Calculated properties

Task: estimate the hybrid DFT (HSE06) result for La3BiThO4Te (P4/nmm) (temperature: 300).
Answer: lattice thermal conductivity along c at 300 K by the Boltzmann equation in HSE06 1.88 W/(m K)

Task: estimate the r2SCAN+rVV10 result for SrBi2SnS6 (R3).
Answer: volume 26.4 Å³/atom

Task: estimate the hybrid DFT (HSE06) result for a configurationally random alloy of CuxAg1−xGaSe2 (x = 0.375) (I-42d).
Answer: computed band gap 1.31 eV

Q: What does DFT (r2SCAN) give for the P_Si-Va_Si associate in 3C-SiC (F-43m) (remark: P_Si–v_Si can rearrange into a lower defect; v_Si can rearrange into a lower defect)?
A: The binding energy (positive if they attract) (P_Si(+1) + v_Si(-1) → P_Si–v_Si(0)) is 0.58 eV.

Task: estimate the hybrid DFT (HSE06) result for Cu3VO6 (P-1).
Answer: computed band gap 1.67 eV

Q: What does DFT (PBEsol) give for ordered NdIn0.5Ga0.5 (P4/mmm)?
A: The energy of formation is -0.54 eV/atom.

Task: estimate the DFT (r2SCAN) result for ScIrH6 (R-3m).
Answer: bulk modulus 84 GPa

Q: What does hybrid DFT (HSE06) give for LuMg5Pd3Zn3 (Imm2)?
A: The volume is 17.6 Å³/atom.